Simulation summary

Crystal & Space group & Theory & Remark & Highest phonon wavenumber at q = 0 (without LO–TO splitting) [cm⁻¹] \\
\hline
Ge3Sr5 & I4/mcm, No. 140 & r2SCAN & has imaginary modes; without LO-TO splitting & 200 \\
Au5MnY3 & R-3, No. 148 & r2SCAN & without LO-TO splitting & 193 \\